First-principles data

Calculations on Lu₂ZnO₄ (C2/m) with r²SCAN yield an EFG V_zz (Zn) of -15.0 ×10²¹ V/m², a Zn-site field-gradient asymmetry parameter of 0.08, a magnitude of the Zn quadrupole coupling constant of 44.2 MHz and a highest nuclear quadrupole resonance frequency of zinc of 13.2 MHz.
Calculations on V₅MoAl₂ (I4/mmm) with r²SCAN yield an EFG V_zz (Mo) of 5.54 ×10²¹ V/m², a Mo-site field-gradient asymmetry parameter of 0.00, a magnitude of the Mo quadrupole coupling constant of 2.94 MHz, a highest nuclear quadrupole resonance frequency of molybdenum of 0.883 MHz, an EFG V_zz (Al) of -1.39 ×10²¹ V/m² and an Al-site field-gradient asymmetry parameter of 0.00.
Calculations on Y₂Ag₄Zn₃ (Fmmm) with r²SCAN yield an EFG V_zz (Y) of 1.92 ×10²¹ V/m², an Y-site field-gradient asymmetry parameter of 0.40, an EFG V_zz (Ag) of 3.60 ×10²¹ V/m² and an Ag-site field-gradient asymmetry parameter of 0.96.
With r²SCAN, we obtain for Ti2RuCu (P4/mmm) an EFG V_zz (Ti) of 2.24 ×10²¹ V/m², a Ti-site field-gradient asymmetry parameter of 0.44, a magnitude of the Ti quadrupole coupling constant of 13.4 MHz, a highest nuclear quadrupole resonance frequency of titanium of 2.81 MHz, an EFG V_zz (Ru) of -2.92 ×10²¹ V/m² and a Ru-site field-gradient asymmetry parameter of 0.00.
With r²SCAN, we obtain for TbCo9Si2 (I41/amd) an EFG V_zz (Si) of 2.24 ×10²¹ V/m² and a Si-site field-gradient asymmetry parameter of 0.45.
Calculations on LaWO₄Cl (Pnma) with r²SCAN yield an EFG V_zz (Cl) of 0.68 ×10²¹ V/m², a Cl-site field-gradient asymmetry parameter of 0.78, a magnitude of the Cl quadrupole coupling constant of 1.34 MHz and a highest nuclear quadrupole resonance frequency of chlorine of 0.735 MHz.
With r²SCAN, we obtain for Ni2AgZn9 (P4/mmm) an EFG V_zz (Ag) of 0.68 ×10²¹ V/m² and an Ag-site field-gradient asymmetry parameter of 0.00.
Calculations on Y4PdZn (F-43m) with r²SCAN yield an EFG V_zz (Pd) of 13.8 ×10²¹ V/m², a Pd-site field-gradient asymmetry parameter of 0.00, a magnitude of the Pd quadrupole coupling constant of 220 MHz, a highest nuclear quadrupole resonance frequency of palladium of 65.9 MHz, an EFG V_zz (Zn) of 2.28 ×10²¹ V/m² and a Zn-site field-gradient asymmetry parameter of 0.00.
With r²SCAN+rVV10, we obtain for C16H13NO7Zn (P-1) an EFG V_zz (N) of -7.85 ×10²¹ V/m², a N-site field-gradient asymmetry parameter of 0.12, a magnitude of the N quadrupole coupling constant of 3.88 MHz, a highest nuclear quadrupole resonance frequency of nitrogen of 3.03 MHz, an EFG V_zz (Zn) of -6.02 ×10²¹ V/m² and a Zn-site field-gradient asymmetry parameter of 0.35.
Calculations on LaPdAg₂ (Cmcm) with r²SCAN yield an EFG V_zz (La) of 5.92 ×10²¹ V/m², a La-site field-gradient asymmetry parameter of 0.08, a magnitude of the La quadrupole coupling constant of 29.5 MHz, a highest nuclear quadrupole resonance frequency of lanthanum of 6.32 MHz, an EFG V_zz (Pd) of 13.6 ×10²¹ V/m² and a Pd-site field-gradient asymmetry parameter of 0.37.
Calculations on KTl₂GaF₆ (Fm-3m) with r²SCAN yield an EFG V_zz (K) of 0.00 ×10²¹ V/m², an EFG V_zz (Tl) of 0.00 ×10²¹ V/m², an EFG V_zz (Ga) of 0.00 ×10²¹ V/m², an EFG V_zz (F) of 6.85 ×10²¹ V/m² and a F-site field-gradient asymmetry parameter of 0.00.
Calculations on CaAg₂As₂ (I4/mmm) with r²SCAN yield an EFG V_zz (As) of 19.8 ×10²¹ V/m², an As-site field-gradient asymmetry parameter of 0.00, a magnitude of the As quadrupole coupling constant of 149 MHz and a highest nuclear quadrupole resonance frequency of arsenic of 74.5 MHz.